{"compound": "PtCuBe2(011) surface", "space_group": "P21, monoclinic", "method": "r2SCAN meta-GGA", "surface energy σ [J/m²]": 1.64}
{"compound": "ZrPd2(110) surface", "space_group": "I4/mmm, tetragonal", "method": "r²SCAN+rVV10", "surface energy σ [J/m²]": 1.80}
{"compound": "lanthanum borogermanate (LaGeBO5)", "space_group": "P31, trigonal", "system": "(10-10) slab", "method": "r2SCAN meta-GGA", "surface energy σ [J/m²]": 0.99}
{"compound": "V2CoNiSi2", "space_group": "R-3m", "system": "(11-20) surface, 7.6 Å film", "method": "DFT (PBEsol)", "surface energy σ [J/m²]": 2.02}
{"compound": "Ag2PbCdTe3S(110) surface", "space_group": "Cm, monoclinic", "method": "r²SCAN+rVV10", "surface energy σ [J/m²]": 0.39}
{"compound": "YHfAu5(110) surface", "space_group": "P4/nmm, tetragonal", "method": "r2SCAN meta-GGA", "surface energy σ [J/m²]": 1.00}
{"compound": "MgRh2Sn", "space_group": "Fm-3m", "system": "(111) surface", "method": "r2SCAN meta-GGA", "surface energy σ [J/m²]": 1.61}
{"compound": "Nd4Ni3O8(101) surface", "space_group": "I4/mmm, tetragonal", "system": "terminated by half a plane of O over Nd, O, Nd, O and NiO", "method": "r²SCAN+U", "surface energy σ [J/m²]": 1.35}
{"compound": "BaLaAgSe3(011) surface", "space_group": "Cmcm, orthorhombic", "system": "terminated by Ag over Se", "method": "r²SCAN+rVV10", "surface energy σ [J/m²]": 0.60}
{"compound": "silver plumbite (Ag2PbO2)", "space_group": "C2/c, monoclinic", "system": "(31-2) slab, terminated by half a plane of Ag over O", "method": "r2SCAN meta-GGA", "surface energy σ [J/m²]": 0.46}
{"compound": "HfFeCo(010) surface", "space_group": "Imma, orthorhombic", "method": "r2SCAN meta-GGA", "surface energy σ [J/m²]": 2.57}
{"compound": "BaLaZn2Ge2", "space_group": "P-3m1", "system": "(10-10) surface, ending in ZnGe over BaLa", "method": "r2SCAN meta-GGA", "surface energy σ [J/m²]": 1.23}
{"compound": "LaCu2Ge2(103) surface", "space_group": "I4/mmm, tetragonal", "method": "r2SCAN meta-GGA", "surface energy σ [J/m²]": 1.01}
{"compound": "BaLaCuThS5(001) surface", "space_group": "Fmmm, orthorhombic", "method": "r2SCAN meta-GGA", "surface energy σ [J/m²]": 0.77}
{"compound": "U2NiC3(101) surface", "space_group": "Pnma, orthorhombic", "method": "r2SCAN meta-GGA", "surface energy σ [J/m²]": 1.82}
{"compound": "ordered Cd0.2Hg0.2Zn0.6Se(100) surface", "space_group": "Imm2, orthorhombic", "system": "8.2 Å film", "method": "r2SCAN meta-GGA", "remark": "doubtful: it includes the strain energy of another functional's geometry", "surface energy σ [J/m²]": 0.34}